Simulation summary

| Compound | Symmetry | Method | Interband onset [eV] | Sunlight absorbed by an opaque piece [%] | Daylight through a 10 nm film [%] | Width of hyperbolic range [eV] | Mean interband ε2 from 800 to 2500 nm |
|---|---|---|---|---|---|---|---|
| AuSe2Br | Cm, #8 | r2SCAN+rVV10 | 0.42 | 52 | 30 | 0.74 | 11 |